Simulation summary

Q: What does r2SCAN give for ThRuGa (space group P-62m, #189)?
A: The unit cell volume is 181.3 Å³ and the number of atoms in the cell is 9.

Q: What does PBEsol give for Co (space group Fd-3m)?
A: The volume of the conventional unit cell (24 atoms) is 262.5 Å³ and the volume per atom is 10.94 Å³.